First-principles data

| Crystal | Space group | Case | Theory | Remark | Result | lab value |
|---|---|---|---|---|---|---|
| rhombohedral NbW<sub>2</sub>Se<sub>2</sub>S<sub>4</sub> | R3m | - | r²SCAN+rVV10 | - | K<sub>0</sub> 56 GPa | - |
| Ruddlesden–Popper Cs<sub>2</sub>SnI<sub>2</sub>Cl<sub>2</sub> | - | n-type conduction | HSE06+SOC | - | max. power factor/τ (T = 300 K) 5.6 ×10¹⁰ W/(m K² s); max. power factor/τ (T = 600 K) 18 ×10¹⁰ W/(m K² s); max. power factor/τ (T = 900 K) 34 ×10¹⁰ W/(m K² s) | - |
| K3UI2Br6 | C2/m | - | r²SCAN+U shifted to the HSE06 gap | - | theoretical absorption threshold measured from the band-gap energy 0.02 eV; direct absorption edge (α = 10 μm⁻¹) 1.58 eV; coefficient of direct absorption for 589 nm light 13 per μm; ideal solar cell efficiency for a 0.5 μm thick absorber with direct absorption only 27.4 % | - |
| hexagonal Sc<sub>2</sub>TeS | P6<sub>3</sub>/mmc | - | r2SCAN | - | crystallographic density D<sub>x</sub> 4.92 g cm⁻³; energy relative to the most stable decomposition products -25 meV per atom; cohesion energy 5.07 eV/atom; density of states at the Fermi energy 0.31 per eV per atom | - |
| tetragonal FeRhPd<sub>6</sub> | P4/mmm | - | r2SCAN | - | magnetization 0.67 T; spin polarization P at the Fermi energy -70 % | - |
| orthorhombic strontium peroxide | Pnma | +1.6% isotropic strain within the (001) plane | HSE06 | - | theoretical minimum direct band gap 4.787 eV; median energy of optical excitations 11.67 eV | - |
| NpPd2Si2 | I4/mmm | - | r2SCAN | - | real part of the relative permittivity at 633 nm -3.4; imaginary part of the dielectric constant at a wavelength of 633 nm 13 | - |
| Ag2HgGeSeS3 | Cm | - | the study of doping limits (r²SCAN, against HSE06's band edges) | - | n-type Fermi-level pinning position below the conduction band edge 0.07 eV; p-type doping limit relative to the valence band maximum 0.29 eV | - |
| Ag4RhF7 | F-43m | - | r2SCAN | - | convex hull distance ΔE<sub>hull</sub> 108 meV per atom; cohesion energy 3.23 eV/atom; crystallographic density D<sub>x</sub> 5.02 g cm⁻³ | - |
| tetragonal Mg<sub>2</sub>CdZnO<sub>4</sub> | I-42m | terbium on the cadmium site | HSE06 | further charges may be stable; 4f levels left out | charge-state transition level (+/0) referenced to the VBM 2.92 eV; charge-state transition level (+/0) under the CBM 0.07 eV | - |
| monoclinic K<sub>3</sub>Al<sub>2</sub>As<sub>3</sub> | P2<sub>1</sub>/m | - | r²SCAN+rVV10 | - | modulus of elasticity in shear 9.6 GPa; elastic modulus 25.4 GPa; ν 0.32; crystallographic density D<sub>x</sub> 3.02 g cm⁻³; incompressibility K 22.8 GPa; Ranganathan–Ostoja-Starzewski anisotropy index 6.4 | - |
| rhombohedral GST124 | R3m | germanium antisite on the antimony site, Wyckoff site 3a, x = 0, y = 0, z = 0.24 | DD-RSH-CAM | - | charge-state transition level (0/-) referenced to the VBM 0.00 eV; charge-state transition level (0/-) under the CBM 0.33 eV | - |
| non-crystalline O<sub>0.6667</sub>Hf<sub>0.3333</sub> | - | thallium on the hafnium site | HSE06 | this method missed its lab check; a learned potential made the glass | trap level σ over sites (vertical transition -1 → -2, energies from E<sub>v</sub>) 0.23 eV; trap level σ over sites (vertical transition -2 → -1, energies from E<sub>v</sub>) 0.60 eV; trap level σ over sites (vertical transition -2 → -3, energies from E<sub>v</sub>) 0.55 eV; trap level σ over sites (vertical transition -3 → -2, energies from E<sub>v</sub>) 0.57 eV | - |
| rhombohedral Sc<sub>2</sub>SiSe | R-3m | - | LDA | - | N(E) within ~0.2 eV of E<sub>F</sub> 0.262 states/eV per atom; average band velocity magnitude at E<sub>F</sub> 4.794 10⁵ m/s | - |
| C4H10Se | P1 | +1.5% biaxial strain in the (010) plane | rVV10 | doubtful | average electron effective mass 0.94 m_0 | - |
| moganite (silica) | - | under uniaxial strain of +3% in the [100] direction | HSE06+BSE | - | electron–hole binding energy of the lowest direct excitonic state 1.160 eV; index of refraction n at a wavelength of 589 nm accounting for electron-hole attraction 1.591 | unstrained SiO2 (amorphous): refractive index = 1.46 (infrared); unstrained SiO2 (α-quartz, P3121): exciton binding energy = 0.6 eV (single crystal, approximate, absorption edge minus first exciton peak) |
| tetragonal CuAuF<sub>4</sub> | I4/mcm | - | r2SCAN | - | principal EFG component V<sub>zz</sub> at the Cu site -10.3 ×10²¹ V/m²; Cu quadrupolar asymmetry parameter η<sub>Q</sub> 0.00; magnitude of the Cu quadrupole coupling constant 55.0 MHz; highest-frequency Cu NQR line 27.5 MHz; principal EFG component V<sub>zz</sub> at the F site 16.5 ×10²¹ V/m²; F quadrupolar asymmetry parameter η<sub>Q</sub> 0.43 | - |
| amorphous Sc<sub>0.6</sub>Ti<sub>0.4</sub>O<sub>1.7</sub>/ML molybdenum disulfide interface | - | - | r²SCAN with hybrid band edges | a learned potential made the glass; this method failed its lab check | ΔE<sub>c</sub> (barrier for electrons) 1.557 eV; ΔE<sub>v</sub> (barrier for holes) 1.588 eV | - |
| hexagonal TiCrAs | P-62m | - | r2SCAN | - | per-axis rms displacement of Ti atoms from equilibrium at 0 K 0.043 Å; per-axis rms displacement of Cr atoms from equilibrium at 0 K 0.042 Å; per-axis rms displacement of As atoms from equilibrium at 0 K 0.037 Å | - |
| orthorhombic Li<sub>3</sub>Ni<sub>4</sub>Cu | Pmna | (001) surface plane | r2SCAN | - | E<sub>surf</sub> 1.2 J/m2 | - |
| triclinic Ba<sub>8</sub>Ta<sub>16</sub>PoO<sub>24</sub>(PO<sub>3</sub>)(PO<sub>4</sub>)<sub>15</sub> | P1 | - | r2SCAN | - | E<sub>form</sub> -2.9 eV/atom | - |
| orthorhombic YNi<sub>2</sub>Zn | Pmma | - | r2SCAN | - | unit-cell parameter a 4.918 Å; length of lattice vector b 3.932 Å; length of lattice vector c 6.579 Å; crystallographic density D<sub>x</sub> 7.092 g cm⁻³; average nearest-neighbor distance 2.509 Å; minimum first-shell distance around Ni 2.441 Å | - |
| monoclinic C<sub>8</sub>H<sub>7</sub>Co<sub>2</sub>O<sub>6</sub>P | Cc | - | r²SCAN+rVV10 | - | modulus of elasticity in shear 14.4 GPa; elastic modulus 36.9 GPa; ν 0.28; crystallographic density D<sub>x</sub> 2.51 g cm⁻³; incompressibility K 22.9 GPa; Ranganathan–Ostoja-Starzewski anisotropy index 2.7 | - |
| monoclinic BaMg<sub>3</sub>TiN<sub>4</sub> | Cm | n-type conduction | r²SCAN+SOC | - | thermoelectric power at 300 K and a carrier density of 1e+18 cm⁻³ -665 uV/K; thermoelectric power at 300 K and a carrier density of 1e+19 cm⁻³ -467 uV/K; thermoelectric power at 300 K and a carrier density of 1e+20 cm⁻³ -273 uV/K; thermoelectric power at 300 K and a carrier density of 1e+21 cm⁻³ -102 uV/K | - |
| monoclinic Y<sub>6</sub>Ge<sub>2</sub>AsSe<sub>3</sub> | C2/m | - | r²SCAN+rVV10 | - | principal EFG component V<sub>zz</sub> at the Ge site 0.80 ×10²¹ V/m²; Ge quadrupolar asymmetry parameter η<sub>Q</sub> 0.22; magnitude of the Ge quadrupole coupling constant 3.79 MHz; highest-frequency Ge NQR line 0.628 MHz; principal EFG component V<sub>zz</sub> at the As site 1.63 ×10²¹ V/m²; As quadrupolar asymmetry parameter η<sub>Q</sub> 0.56 | - |
| monoclinic CsBiFeCl<sub>6</sub> | C2 | - | r²SCAN+U+rVV10 | - | magnetic moment per atom 0.4 μB/atom | - |
| FePS | Pmn21 | - | r2SCAN | - | vibrational free energy at 50 K 59 meV per atom; vibrational free energy at 100 K 58 meV per atom; vibrational free energy at 200 K 51 meV per atom; vibrational free energy at 298 K 37 meV per atom; vibrational free energy at 600 K -46 meV per atom; vibrational free energy at 1000 K -214 meV per atom | - |
| Nb2Sn | I4/mmm | (001) surface, 9.1 Å film | HSE06 | doubtful: it includes the strain energy of another functional's geometry | E<sub>surf</sub> 3.3 J/m2 | - |
| Ru2Rh4In5Ga | I4mm | - | PET-OMat-S (machine-learned potential) | - | E<sub>form</sub> -0.3 eV/atom | - |
| HZO | I-4m2 | at 10 GPa | MS-B86bl | - | theoretical band gap 4.4 eV | - |
| orthorhombic TlCdBr<sub>3</sub> | Pnma | (010) surface plane, 4.1-Å-thick slab | PBEsol | - | E<sub>vac</sub> − E<sub>VBM</sub> 6.7 eV | - |
| LaAgMgTe3 | P21/m | - | r²SCAN+SOC | - | r²SCAN bandgap including SOC 0.67 eV | - |